Simulation summary

When stannic oxide (#154) is calculated with r2SCAN, the unit-cell volume is 149.3 Å³, the number of formula units Z is 3 and the volume per atom is 16.59 Å³.
We ran PET-MAD-S 1.6 (machine-learned potential) on Mg2TiAu2Ga2 (R-3m) and found that its volume of the conventional unit cell (hexagonal axes) is 373.1 Å³ and its number of formula units Z is 3.